{"formula": "FePtNi2", "sg": "#139", "xc": "PBEsol", "net magnetic moment [μB per formula unit]": 4.54}
{"formula": "Ta2ReAu3", "sg": "P4/nmm", "xc": "r2SCAN", "net magnetic moment [μB/formula unit]": 0.00}
{"formula": "Pb4Ni4O13", "sg": "#216", "xc": "r2SCAN", "magnetic moment [μB per formula unit]": 3.42}
{"formula": "TlCuZn7Be7S16", "sg": "Cm", "xc": "r2SCAN", "magnetic moment per formula unit [μB]": 0.00}
{"formula": "manganese arsenide", "sg": "#129", "xc": "r2SCAN", "magnetic moment [μB/formula unit]": 0.00}
{"formula": "ScMnNi2", "sg": "#123", "xc": "revTPSS", "total spin moment [μB per formula unit]": 4.10}
{"formula": "VInO3", "sg": "#194", "xc": "r²SCAN+rVV10", "remark": "another spin order may be lower", "total magnetic moment per formula unit [μB]": 2.0}
{"formula": "LuOsH6", "sg": "#166", "xc": "PBEsol", "total spin moment per formula unit [μB]": 0.48}
{"formula": "Mo2V2S7Se", "sg": "Pm", "xc": "r²SCAN+rVV10", "remark": "another spin order may be lower", "total magnetic moment per formula unit [μB]": 1.85}
{"formula": "CsRu2Sb2", "sg": "#139", "xc": "r²SCAN+rVV10", "magnetic moment [μB per formula unit]": 0.00}
{"formula": "La3Al5CrO14", "sg": "C2", "xc": "PBE+U", "remark": "another spin order may be lower", "total spin moment [μB/formula unit]": 2.00}
{"formula": "Mn2C", "sg": "#140", "xc": "r2SCAN", "remark": "another spin order may be lower", "net magnetic moment [μB/formula unit]": 3.29}
{"formula": "MnIr2Ge", "sg": "#225", "xc": "PBEsol+SOC", "remark": "another spin order may be lower", "net magnetic moment [μB per formula unit]": 4.70}
{"formula": "Cs3RuO4", "sg": "#139", "xc": "WC", "remark": "another spin order may be lower", "total magnetic moment per formula unit [μB]": 1.00}
{"formula": "UCuPO", "sg": "#129", "xc": "MS-PBEl", "remark": "other calculations of this phase find no net moment", "magnetic moment [μB per formula unit]": 1.98}
{"formula": "YBeZn4", "sg": "#187", "xc": "r2SCAN", "net magnetic moment [μB per formula unit]": 0.00}